Simulation summary

Formula  Symmetry  Theory  Remark  Result
Ca2O7Ru2  P21  DFT-r2SCAN  -  total spin moment 0.00 μB/formula unit
AcH3  Fm-3m  r2SCAN+rVV10  -  magnetic moment per formula unit 0.00 μB
Ca3MgSi2O8  P21/c  DFT-HSE06  -  total spin moment per formula unit 0.00 μB
AlCrO2(OH)2  Pc  DFT-PBE  -  total moment μ_tot 0.00 μB per formula unit
CoNi2PtW2  P4mm  HLE17  another spin order may be lower  magnetic moment 1.81 μB per formula unit
NdIrP  I41md  DFT-PBEsol  other calculations of this phase find no net moment  net moment per formula unit 3.16 μB
LuMnNi3Rh  R3m  DFT-r2SCAN  -  total magnetic moment per formula unit 6.2 μB
CoIn6Ni  P4/mmm  DFT-HSE06  another spin order may be lower  total magnetic moment 1.51 μB per formula unit
Ca2N6Si3Zn  P1  DFT-PBE  -  total magnetic moment per formula unit 0.00 μB
O4Zr3  I-4m2  DFT-r2SCAN  -  total magnetic moment per formula unit 0.00 μB
AlInO5Sn  Pnnm  r2SCAN+rVV10  -  total moment μ_tot 0.00 μB per formula unit
Ca3TlN  Pm-3m  DFT-PBEsol  -  total spin moment 0.00 μB/formula unit
InMnRh2  P4/mmm  SCAN  -  net moment per formula unit 4.54 μB
ilmenite NiO3Ti  R-3  AM05+U  other calculations of this phase find no net moment  net magnetic moment 2.00 μB per formula unit
AcGaO3  R-3c  DFT-r2SCAN  -  net magnetic moment 0.00 μB per formula unit
MgMn5Te6  P3m1  MN15  another spin order may be lower  magnetic moment 25.00 μB per formula unit
H2HgSc2  I4/mmm  DFT-r2SCAN  -  net moment per formula unit 0.00 μB
Ba3V2O8  R-3m  r2SCAN+rVV10  -  total magnetic moment per formula unit 0.00 μB
NbO8Ti3  C222  DFT-PBE  -  net magnetic moment 0.47 μB per formula unit
AlV5W4  P4/mmm  DFT-r2SCAN  -  total magnetic moment 0.00 μB per formula unit
Hg2CdZnS4  Pmn21  r2SCAN+rVV10  -  magnetic moment 0.00 μB per formula unit
CFeRuTe  Pmn21  DFT-HSE06  not the ground state  total magnetic moment per formula unit 2.34 μB
HSi3O5F  Pm  DFT-PBE  -  total magnetic moment 0.00 μB/formula unit
thortveitite-type As2Cu2O7  -  DFT-r2SCAN  -  total moment μ_tot 0.00 μB per formula unit